Simulation summary

OsMgSrO6 (P312)
functional: HSE06
calculated direct gap Eg^dir: 2.54 eV
calculated electronic band gap Eg with SOC included: 2.30 eV
calculated direct band gap with SOC: 2.47 eV

CrSr3N4 (Pbca)
functional: HSE06
calculated direct gap Eg^dir: 2.56 eV
calculated electronic band gap Eg with SOC included: 2.56 eV

SeF4 (P2_12_12_1)
functional: HSE06
calculated direct gap Eg^dir: 6.21 eV
calculated electronic band gap Eg with SOC included: 6.07 eV

CsGeClF2 (P2_1/m)
functional: HSE06
calculated direct gap Eg^dir: 4.48 eV
calculated electronic band gap Eg with SOC included: 4.47 eV

Ca4YO10B3 (Cm)
functional: HSE06
calculated direct gap Eg^dir: 6.25 eV

GeSiCl (P-3m1)
functional: r2SCAN+rVV10
calculated direct gap Eg^dir: 1.43 eV

Ni3Mn2W(PO4)6 (P1)
functional: HSE06
calculated direct gap Eg^dir: 0.60 eV
calculated electronic band gap Eg with SOC included: 0.57 eV

AcZn2VN4 (I-42m)
functional: r2SCAN
calculated direct gap Eg^dir: 1.81 eV
calculated electronic band gap Eg with SOC included: 1.44 eV

rhombohedral perovskite CsGeCl3, using the r2SCAN-rVV10 relaxed structure
functional: QSGW
calculated direct gap Eg^dir: 4.04 eV

Ta2Ba4O9 (Pnma), spin-unpolarized
functional: r2SCAN
calculated direct gap Eg^dir: 2.94 eV

MnRbAs2O7 (P-1)
functional: HSE06
calculated direct gap Eg^dir: 3.29 eV

NpPd3Fr2S6 (Fmmm)
functional: r2SCAN+rVV10
calculated direct gap Eg^dir: 0.97 eV